Calculated properties

With r2SCAN+U, we obtain for Mn13Al4Sb2Si2O28 (C2/m) a theoretical a_V (lowest direct gap) of -0.61 eV, a logarithmic volume derivative of the magnetic moment of 0.10 and a bulk modulus under hydrostatic loading of 140 GPa.

Calculations on the sodium lanthanum sulfide NaLa5S8 (I-4, #82) with DFT-r2SCAN yield a theoretical a_V (lowest direct gap) of 1.35 eV and a bulk modulus under hydrostatic loading of 67.3 GPa.

Calculations on CaBiO3 (R3) with DFT-r2SCAN yield a theoretical a_V (lowest direct gap) of -0.42 eV and a bulk modulus under hydrostatic loading of 111 GPa.

Calculations on the copper gallium hafnium selenide CuGaHfSe3 (Cmcm, #63) with DFT-r2SCAN yield a theoretical a_V (lowest direct gap) of 0.60 eV and a bulk modulus under hydrostatic loading of 39.9 GPa.

With r2SCAN+rVV10, we obtain for the tungsten molybdenum telluride WMo2Te6 (P-6m2, #187) a theoretical a_V (lowest direct gap) of -1.09 eV and a bulk modulus under hydrostatic loading of 29.6 GPa.

Calculations on BPSe4 (I-4, #82) with DFT-r2SCAN yield a theoretical a_V (lowest direct gap) of -0.58 eV and a bulk modulus under hydrostatic loading of 31.3 GPa.